First-principles data

Calculations on orthorhombic lithium bismuth oxide LiBiO2 (space group Ibam, #72) with r2SCAN+rVV10 yield a unit cell volume of 456.3 Å³ and a number of atoms in the cell of 32.

Calculations on rhombohedral manganese(III) sulfide (space group R-3, #148) with r2SCAN meta-GGA yield a unit cell volume (hexagonal axes, 30 atoms) of 552.6 Å³ and a volume per atom of 18.42 Å³.

Calculations on B1 barium telluride with OFR2 yield a unit cell volume of 335.9 Å³ and a number of atoms in the cell of 8.

With DFT (PBEsol), we obtain for hexagonal intermetallic BaAg5 (space group P6/mmm, #191) a unit cell volume (Z = 1) of 130.1 Å³ and a volume per atom of 21.68 Å³.